With PET-OMat-S (machine-learned potential), we obtain for ordered Hf₀.₇₅Ti₀.₂₅O₂ (#47) a unit cell volume of 126.4 Å³ and a number of atoms in the cell of 12.
Calculations on Pt₃Sb (#139) with DFT (r2SCAN) yield a volume of the conventional unit cell (16 atoms) of 269.0 Å³.